Computed values

At the HSE06 hybrid DFT level, Ba2Sc2S5 (Ima2) (on the lattice of Ba2Lu2S5) shows a computed smallest direct gap of 2.570 eV.
At the HSE06 hybrid DFT level, Y2AgAuO4 (P-6m2) shows a computed least direct gap of 3.68 eV, a computed band gap with spin-orbit coupling of 3.25 eV and a computed least direct gap with spin-orbit coupling of 3.43 eV.
According to r2SCAN meta-GGA, the (101) surface of YSc2Pd3 (P4/mmm) (9.4 Å film) has a computed band gap of 0.00 eV.
According to r2SCAN meta-GGA, BaFe2P4 (I4/mmm) has a mean Bader charge (Ba) of 1.37 e, a mean Bader charge (Fe) of 0.32 e and a mean Bader charge (P) of -0.50 e.
According to r2SCAN meta-GGA, Mg4SnSi (R-3m) (at 600 K) has a cubic forces at classical thermal displacements percent of harmonic of 30, a four phonon percent of heat carrying phonons scattering of 10 and a tunnelling percent of conductivity of 8.
At the HSEsol level, TaTiRh4Al6 intermetallic (I4/mmm, #139) shows a density of states within about 0.4 eV of the Fermi level of 0.255 states/eV per atom.
At the r2SCAN meta-GGA level, Ba6Mo5O20(AsO4) (P-1, #2) (remark: the magnetic order is undecided) shows a magnetic moment of 0.03 μB/atom.
At the r2SCAN+rVV10 level, ordered Cd0.25Zn0.75Se (P-4m2, #115) (at 300 K) shows a frequency below which heat is carried (50%) of 35 cm-1 and a frequency below which heat is carried (90%) of 95 cm-1.
According to r2SCAN meta-GGA, Ag2MoTe4O12 (C2/c, #15) has a computed least direct gap with spin-orbit coupling of 2.29 eV.
At the r2SCAN+rVV10 level, I4/mmm TiAl3(112) on P-31m CaSb2O6(10-12) (remark: this method failed a lab check: work of separation) shows a work of separation of 2.52 J/m².
According to r2SCAN+rVV10, Sr2NCl3 (C2/m, #12) has a volume of 23.8 Å³/atom.
According to r2SCAN meta-GGA, Pt migration by the interstitial mechanism in Si2N2O (Cmc21) (orthorhombic, charge 0) has a migration barrier (along [0 0 1]) of 0.77 eV and a upper bound on the migration barrier (within the (1 0 0) plane) of 3.48 eV.
According to HSE06 hybrid DFT, the (10-11) facet of barium calcium ruthenium oxide Ba3CaRuO6 (R-3c, #167) (top layer Ba, then O, from the bulk band edges) has a surface electron affinity of 1.43 eV.
According to Boltzmann equation in r2SCAN, BaZn2(AsO4)2 (R-3, #148) (temperature: 300) has a mean lattice thermal conductivity at 300 K by the Boltzmann equation in r2SCAN of 2.18 W/(m K), a lattice thermal conductivity in r2SCAN at 300 K in the worst direction of 1.35 W/(m K), a ratio of the lattice thermal conductivity in r2SCAN at 300 K in the best direction to that in the worst of 1.9, a mean width of the phonons, as a share of their frequency, in r2SCAN at 300 K of 3.5 % and a share of the lattice thermal conductivity that is tunnelling between modes at 300 K by the Boltzmann equation in r2SCAN of 16.16 %.
According to r2SCAN and r2SCAN+rVV10, wurtzite MgTe (remark: signs depend on the cell's orientation) has an ions' part of the Pockels coefficient (r33) of 0.83 pm/V, an ions' part of the Pockels coefficient (r51) of -0.22 pm/V and an ions' part of the Pockels coefficient (r13) of -0.27 pm/V.
According to r2SCAN meta-GGA, Eu2SiN3 (Cmce, #64) has a log moment slope with log volume of 0.08 and a hydrostatic bulk modulus of 133 GPa.
At the r2SCAN meta-GGA level, Mo3Rh5 (Amm2) shows a bulk modulus of 291 GPa.
According to BEEF-vdW, Zr substituting for Al (4-fold site) in Ca2Al2O5 (Ima2) (1 in 8) has a net spin moment of the cell of 0.999 μB and a largest spin moment on one atom of 0.362 μB.
According to r2SCAN+rVV10, the barium indium iodide Ba6InI5 (C2/m, #12) has an electrons per atom (filled shells, I 5p) of 5.7 and a band centre from the Fermi level (filled shells, I 5p) of -5.50 eV.
At the r2SCAN+rVV10 level, non-crystalline Si0.77Ca0.23O0.674N0.73 (remark: a learned potential made the glass; this method failed its lab check; its conductivities tend to be low) shows a Allen-Feldman thermal conductivity (100 K) of 0.431 W/(m K), a Allen-Feldman thermal conductivity (150 K) of 0.640 W/(m K), a Allen-Feldman thermal conductivity (200 K) of 0.791 W/(m K), a Allen-Feldman thermal conductivity (250 K) of 0.900 W/(m K), a Allen-Feldman thermal conductivity (400 K) of 1.09 W/(m K) and a Allen-Feldman thermal conductivity (500 K) of 1.16 W/(m K).
At the vdW-DF-C09 level, the rubidium mercury scandium fluoride RbHgScF6 (P312, #149) (-1.2% uniaxial strain along [11-20]) shows a computed band gap of 3.66 eV.
According to r2SCAN meta-GGA, perovskite YGaO3 (Pnma, #62) has a band gap's slope at 300 K (by thermal expansion) of -0.23 meV/K, a band gap's zero point shift (by thermal expansion) of -80 meV and a band gap's shift at 300 K (by thermal expansion) of -116 meV.
At the r2SCAN meta-GGA level, Ho2Zn(SO4)2(TeO3)2 (P-1, #2) shows a field gradient Vzz (Zn) of -4.91 ×10²¹ V/m², a field gradient's asymmetry (Zn) of 0.68, a quadrupole coupling size (Zn) of 14.5 MHz, a highest NQR line (Zn) of 4.04 MHz, a field gradient Vzz (Te) of -49.4 ×10²¹ V/m² and a field gradient's asymmetry (Te) of 0.14.
According to r2SCAN+rVV10, C4H5N3S (P21/c, #14) has an energy above hull of 316 meV/atom, a cohesive energy of 4.51 eV/atom and a density of 1.53 g/cm³.